DFT results

- In7GaP8 (F-43m), Mg on In's site, site 24g at 0.0 0.25 0.25, in the growth that favours it most: r²SCAN+rVV10 with HSE06 band edges formation energy ΔEf with the Fermi level at the center of the bandgap 0.52 eV
- ZnBe2Se3 (Cc), Li on Zn's site, in the growth that favours it most: r²SCAN with HSE06 band edges formation energy ΔEf with the Fermi level at the center of the bandgap -0.35 eV
- garnet-type Ca3In2Si3O12, point defect Ca_In, defect formation energy minimized over growth conditions: r²SCAN with HSE06 band edges formation energy ΔEf with the Fermi level at the center of the bandgap 0.43 eV
- gallium vanadate (Cmcm), point defect O_i, defect formation energy minimized over growth conditions: r²SCAN with HSE06 band edges (remark: further charges may be stable) formation energy ΔEf with the Fermi level at the center of the bandgap 3.05 eV
- Ba2BiInSe5 (Cmc21), point defect Ho_Bi, defect formation energy minimized over growth conditions: r²SCAN+rVV10 with HSE06 band edges formation energy ΔEf with the Fermi level at the center of the bandgap -0.05 eV
- zinc thiogallate (P-42m), point defect Li_Zn, defect formation energy minimized over growth conditions: r²SCAN with HSE06 band edges (remark: further charges may be stable) formation energy ΔEf with the Fermi level at the center of the bandgap 0.30 eV
- SrSn(PO4)2 (C2/c), point defect Li_Sr, defect formation energy minimized over growth conditions: r²SCAN with HSE06 band edges (remark: further charges may be stable) formation energy ΔEf with the Fermi level at the center of the bandgap 0.68 eV
- yttrium thiophosphate (I41/acd), point defect O_S, 32g (0.07, 0.0, 0.84), in the defect's most favourable growth limit: r²SCAN with HSE06 band edges (remark: further charges may be stable) formation energy ΔEf with the Fermi level at the center of the bandgap 0.61 eV
- Sc11Nb3O24 (P1), point defect Sc_i, defect formation energy minimized over growth conditions: r²SCAN with HSE06 band edges formation energy ΔEf with the Fermi level at the center of the bandgap -0.13 eV
- La4Si2O7Se3 (I41/amd), point defect V_Se, Wyck. 4a, frac. coords. 0 0.75 0.12, most defect-favoring growth limit: r²SCAN with HSE06 band edges (remark: further charges may be stable) formation energy ΔEf with the Fermi level at the center of the bandgap 1.13 eV
- ordered Mg0.25Cd0.25Zn0.5Te (I-42m), point defect V_Mg, defect formation energy minimized over growth conditions: r²SCAN+rVV10 with HSE06 band edges (remark: further charges may be stable) formation energy ΔEf with the Fermi level at the center of the bandgap 0.84 eV
- half-Heusler YPdSb (F-43m), point defect V_Y, defect formation energy minimized over growth conditions: r²SCAN with HSE06 band edges formation energy ΔEf with the Fermi level at the center of the bandgap 1.33 eV